Calculated properties

ordered Ba0.5Sr0.5F (space group No. 166); PBEsol; unit cell volume (hexagonal axes): 329.2 Å³; number of atoms in the cell: 12; volume per atom: 27.43 Å³
Hf3N (space group No. 182); HSE12s; unit cell volume: 139.9 Å³; number of atoms in the cell: 8
CuAsS4 (space group No. 12); rev-vdW-DF2; unit cell volume (12 atoms): 220.8 Å³; volume per atom: 18.40 Å³
NiAs-type NbS; HSE06; unit cell volume: 60.99 Å³; number of formula units Z: 2; volume per atom: 15.25 Å³
Ga3AlBAs5 (space group R3m); r2SCAN; unit cell volume (hexagonal axes): 630.5 Å³; number of formula units Z: 3
ReCrO6 (space group No. 123); CHGNet 0.3.0 (machine-learned potential); unit cell volume (Z = 1): 105.6 Å³; volume per atom: 13.20 Å³
rutile HfO2 (space group No. 136); PET-OMat-S+D3(BJ) (machine-learned potential); unit cell volume (6 atoms): 75.20 Å³
CaPbTe2 (space group No. 123); PET-OMat-S (machine-learned potential); unit cell volume: 136.7 Å³; number of atoms in the cell: 4